Calculated properties

Compound; Space group; Theory; Remark; Result
alpha-titanium nitride iodide; Pmmn, no. 59; r²SCAN+SOC; The undoped crystal's own electrons and holes change the coefficient by 10 μV/K or more up to 10¹⁹ per cm³ at 300 K, up to 10²⁰ at 600 K and up to 10²⁰ at 900 K, and the second set's often at heavier doping and lower temperature too. Those values, of which some even have their sign reversed, hang on the gap, and on giving electrons and holes the same relaxation time. r2SCAN usually makes a gap too narrow. HSE06 gives these bands a gap of 0.47 eV; "ratio of a-axis electrical conductivity to relaxation time at 300 K without doping 1.4 ×10¹⁸ per Ω m s; ratio of a-axis electrical conductivity to relaxation time at 600 K without doping 4.6 ×10¹⁸ per Ω m s; ratio of a-axis electrical conductivity to relaxation time at 900 K without doping 9.8 ×10¹⁸ per Ω m s; undoped electrical conductivity over relaxation time along the b axis at 300 K 1.7 ×10¹⁸ per Ω m s; undoped electrical conductivity over relaxation time along the b axis at 600 K 3.7 ×10¹⁸ per Ω m s; undoped electrical conductivity over relaxation time along the b axis at 900 K 6.1 ×10¹⁸ per Ω m s"
ZrNb₂C₃; Immm, no. 71; linear response in PBEsol; -; λ 0.62
Ba₄Ag₃Ga; Pmm2, no. 25; r2SCAN; -; "stiffness coefficient c44 12.9 GPa; stiffness coefficient c55 9.9 GPa; stiffness coefficient c66 10.0 GPa"
PtTeS on Mo0.5W0.5Se2; -; r²SCAN+rVV10; unreliable, as it has next to no gap; "E_bind 16.5 meV Å⁻²; interlayer spacing 3.34 Å; interface dipole energy 0.239 eV"
ErFeO3; Pnma; PBE+U; "in its own antiferromagnetic order; 4f moments left out"; magnetization M 0.00 Bohr magnetons per atom
Mg₂HgS₃; Fdd2, no. 43; r2SCAN; -; "electron effective mass along a 0.25 mₑ; conduction-band effective mass along c 0.29 mₑ; electron effective mass along b 0.30 mₑ"
Sr6Y3Cu8FeO22; P2/m; r²SCAN+U; -; magnetization M 0.00 Bohr magnetons per atom
In2Al2As3Sb; R3m; r2SCAN; -; "a 4.239 Å; c-axis length 41.82 Å; theoretical density 4.824 g/cc; ⟨d_NN⟩ 2.546 Å; minimum first-shell coordination distance d_min of As 2.449 Å; longest As–neighbour distance in the first coordination sphere 2.638 Å"
ScV₂O₆; Cm, no. 8; r²SCAN+U; without LO-TO splitting; top zone-centre optical mode 976 1/cm
TaMo2C; P63/mmc; r2SCAN; -; "a 3.017 Å; c-axis length 14.26 Å; theoretical density 11.37 g/cc; ⟨d_NN⟩ 2.317 Å"
Ga₂SeS; P3̄m1, no. 164; r²SCAN+rVV10; -; electron effective mass m* 0.53 mₑ
La2AgGaS5; Cmc21; r²SCAN shifted to the HSE06 gap; -; "real part of the refractive index for E ∥ a at 589 nm 2.88; index of refraction for b-polarized light (589 nm) 2.88; index of refraction along c at a wavelength of 589 nm 2.89"
SrFe(PO4)F2; P21/c; r²SCAN+U; -; "shear modulus 43 GPa; Young's modulus 113 GPa"
YbP₅; P2₁/m, no. 11; r2SCAN; -; "stiffness coefficient c44 31.1 GPa; stiffness coefficient c55 39.7 GPa; stiffness coefficient c66 33.6 GPa; stiffness coefficient c15 -21.7 GPa; stiffness coefficient c25 1.1 GPa; stiffness coefficient c35 -16.3 GPa"
HfGe; Pnma, no. 62; r2SCAN; -; "ε_1 at 633 nm 2.4; imaginary part of the dielectric function at 633 nm 20"
Na₄ZnGa₁₂P₁₀(110) surface; I4̄3m, no. 217; r2SCAN; -; surface energy σ 0.69 J/m²